skutterudite NiSb3 | r2SCAN meta-GGA | unit cell volume (32 atoms) 775.4 Å³
MoTa5C6 [C2/m, #12] | DFT (PBEsol) | unit cell volume (24 atoms) 260.3 Å³ | volume per atom 10.85 Å³
ordered Mg0.5Zn0.5S [R3m, #160] | r2SCAN meta-GGA | unit cell volume (hexagonal axes, 12 atoms) 252.5 Å³
rhombohedral NbKO3 [R3m, #160] | r²SCAN+D3(BJ) | unit cell volume (hexagonal axes, Z = 3) 193.0 Å³
Ag2LiCsTe2 [P-3m1, #164] | MS-PBEl | unit cell volume 178.9 Å³ | number of formula units Z 1
ScCaS2 [R-3m, #166] | r2SCAN meta-GGA | unit cell volume (hexagonal axes) 239.4 Å³ | number of formula units Z 3
ordered Mg0.5Cd0.5S0.5Se0.5 [P3m1, #156] | HSE06 hybrid DFT | unit cell volume (8 atoms) 207.2 Å³
layered hexagonal AlN [P63/mmc] | r2SCAN meta-GGA | unit cell volume 38.83 Å³ | number of formula units Z 2
NiFe2Mn [R-3m, #166] | DFT (PBEsol) (remark: doubtful) | unit cell volume (hexagonal axes) 123.8 Å³ | number of atoms in the cell 12
rutile WO2 [P42/mnm] | r2SCAN meta-GGA | unit cell volume 65.99 Å³ | number of formula units Z 2
Al2Hf2C [R-3m, #166] | DFT (PBEsol) | unit cell volume (hexagonal axes) 260.8 Å³ | number of formula units Z 3 | volume per atom 17.38 Å³
Nb2Fe2Y2CaSr2As2N6S [I4/mmm, #139] | r2SCAN meta-GGA | unit cell volume (36 atoms) 601.2 Å³
4H-SiC | r2SCAN meta-GGA | unit cell volume 82.64 Å³ | number of formula units Z 4
C6N16 [P63/m] | r2SCAN meta-GGA | unit cell volume 569.8 Å³ | number of formula units Z 2 | volume per atom 12.95 Å³
YHf2N3 [P-3m1] | r2SCAN meta-GGA | unit cell volume 74.52 Å³ | number of atoms in the cell 6
CsLuO2 [P63/mmc] | r²SCAN+D3(BJ)-ATM | unit cell volume 140.1 Å³ | number of formula units Z 2
cubic Mn3B7O13Cl boracite | r²SCAN+U | unit cell volume (Z = 8) 1839 Å³
K2Ti4O9 [P21/m] | r²SCAN+U | unit cell volume 419.4 Å³ | number of formula units Z 2
AgCoF3 [Imma] | r2SCAN meta-GGA | unit cell volume (20 atoms) 248.4 Å³ | volume per atom 12.42 Å³
TaCoNi2Si5 [Imm2] | GFN1-xTB (tight binding) | unit cell volume (18 atoms) 269.7 Å³
GaCoMn4 [P4_2/mmc, #131] | r2SCAN meta-GGA | unit cell volume 323.3 Å³ | number of formula units Z 4
Be3MgO4 [Pmn2_1, #31] | r2SCAN meta-GGA | unit cell volume (Z = 2) 126.6 Å³ | volume per atom 7.910 Å³
CsHSe [P2_1/m, #11] | MACE-MPA-0 (machine-learned potential) (remark: doubtful: it relaxed to a cell whose proportions differ from the given one's by over 8%) | unit cell volume (6 atoms) 197.4 Å³ | volume per atom 32.90 Å³
CeAs5 [P2_1/m, #11] | PET-OMat-S (machine-learned potential) | unit cell volume (12 atoms) 278.4 Å³
chalcopyrite AgGaS2 [I-42d] | PET-OMAD-S (machine-learned potential) | unit cell volume (16 atoms) 335.3 Å³
Ta4Ru3Al [P4/mmm] | PET-OMAD-S (machine-learned potential) | unit cell volume (Z = 1) 126.1 Å³ | volume per atom 15.76 Å³
K6SbF12 [R-3, #148] | r2SCAN meta-GGA | unit cell volume (hexagonal axes, 57 atoms) 1184 Å³ | volume per atom 20.77 Å³
AlB2-type MgB2 | HSE06 hybrid DFT | unit cell volume 28.59 Å³ | number of formula units Z 1
ZnGeTeO6 [P4_2nm, #102] | HSE06 hybrid DFT | unit cell volume 186.7 Å³ | number of atoms in the cell 18 | volume per atom 10.37 Å³
Hf2Te3 [R-3, #148] | r2SCAN meta-GGA | unit cell volume (hexagonal axes, Z = 6) 843.0 Å³ | volume per atom 28.10 Å³
SnZnAgNaS4 [I-4, #82] | r2SCAN meta-GGA | unit cell volume 378.5 Å³ | number of atoms in the cell 16
AlCuPtPd [F-43m, #216] | r2SCAN meta-GGA | unit cell volume (16 atoms) 218.6 Å³